formula & symmetry & theory & bulk modulus [GPa] \\
\hline
Pt5InTe & P4/mmm & r2SCAN & 177 \\